Simulation summary

According to r²SCAN, Nd2Pd3Ge5 in Ibam has a volume of the conventional unit cell of 762.0 Å³ and a number of atoms in the cell of 40.